Simulation summary

formula	symmetry	system	method	remark	result
Cs7Cu3As2	P-3m1, No. 164	-	r2SCAN meta-GGA	-	shear modulus 1 GPa; Young's modulus 4 GPa
ReTeS	F-43m, No. 216	-	r2SCAN meta-GGA	signs depend on the cell's orientation	piezoelectric strain coefficient (d14) -1.2 pC/N
Y4Mg5Zr	P4/mmm, No. 123	-	r2SCAN meta-GGA	-	field gradient Vzz (Zr) 2.21 ×10²¹ V/m²; field gradient's asymmetry (Zr) 0.98; quadrupole coupling size (Zr) 9.40 MHz; highest NQR line (Zr) 2.50 MHz
Cs4BeH6	Cm, No. 8	-	r2SCAN+rVV10	-	formation energy -0.31 eV per atom
(10-1) V4As3 surface	C2/m, No. 12	outermost layer As, subsurface V and VAs	r2SCAN meta-GGA	-	tensile surface stress averaged over directions 0.8 N/m
Ca2Ce3NpN6	C2/m, No. 12	-	r2SCAN meta-GGA	-	sizes of spin moments (with spin-orbit coupling, Ce) 0.53 μB; sizes of spin moments (with spin-orbit coupling, Np) 2.46 μB; net spin moment (with spin-orbit coupling) 4.73 μB per formula unit
Sr3Ga3Ge2NbO14	P321, No. 150	at T = 300 K	r2SCAN meta-GGA	-	lattice thermal conductivity within one 100 nm grain (a) 1.4 W/(m K); lattice thermal conductivity within one 100 nm grain (b) 1.4 W/(m K); lattice thermal conductivity within one 100 nm grain (c) 2.0 W/(m K)
(101) orthorhombic indium monosulfide surface	-	-	r2SCAN+rVV10	-	surface semilocal electron affinity 4.06 eV; surface semilocal ionisation energy 5.22 eV
1T-titanium diselenide	-	-	r2SCAN+D3(BJ)	-	density of states within about 0.2 eV of the Fermi level 0.222 states/eV per atom; mean Fermi velocity 3.231 10⁵ m/s
LN-type zinc metatitanate	-	-3% biaxial strain parallel to (0001)	DFT (PBEsol)	without LO-TO splitting	highest zone-center phonon 800 cm⁻¹
Y2ZrAs3	I4/mmm, No. 139	-	r2SCAN meta-GGA	-	resistivity times mean free path along worst axis 22.5 ×10⁻¹⁶ Ω m²
Ca2NH (calcium nitride hydride)	Fd-3m, No. 227	at T = 600 K	r2SCAN meta-GGA	-	frequency below which heat is carried (50%) 79 cm-1; frequency below which heat is carried (90%) 218 cm-1
TiTaO4	Cmmm, No. 65	-	r2SCAN meta-GGA	-	volume 11.2 Å³ per atom
Pb0.756Sr0.244Se	Fm-3m, No. 225	random mixed crystal	r2SCAN+rVV10	-	mean nearest neighbour distances (Pb–Se) 3.08 Å; mean nearest neighbour distances (Sr–Se) 3.09 Å
BaRh(SO4)2	P-1, No. 2	-	r2SCAN meta-GGA	-	formation energy -1.72 eV per atom
TlHgGaF6	P312	-	r2SCAN meta-GGA	-	distance to the next valence band 0.94 eV
ordered Mg0.25Zn0.75S0.25Te0.75	Pmm2, No. 25	-	evGW@r2SCAN	-	computed band gap 2.71 eV
LiO(10-12)/Bi2Al4O9(010)	-	-	r2SCAN+rVV10	-	work of separation 0.76 J/m²; shortest distance across 1.95 Å; interface dipole -0.41 eV
LaRu2Si2	I4/mmm, No. 139	-	r2SCAN meta-GGA	-	phonon-limited resistivity at 300 K 17.0 μΩ cm
Sc2TaCo3	P-3m1, No. 164	-	r2SCAN+rVV10	-	formation energy -0.29 eV per atom
TiP2Se6	R3, No. 146	-	HSE06 hybrid DFT	-	computed band gap 1.94 eV
HfNbMn2	Fm-3m, No. 225	-	DFT (PBEsol)	-	lattice constant a 6.139 Å
Sc3ZrAl8	R3m, No. 160	-	r2SCAN meta-GGA	metallic, and in good metals electrons carry most of the heat	bulk over shear modulus 1.17; longitudinal sound speed 7.98 km/s; transverse sound speed 5.05 km/s; mean sound speed 5.55 km/s; Debye temperature 633 K; minimum lattice thermal conductivity 1.5 W/(m K)
P63/mmc MgMoN2(10-12) on F-43m InAs(100)	-	-	r2SCAN+rVV10 with HSE06 band edges	-	conduction offset (film less substrate) 1.11 eV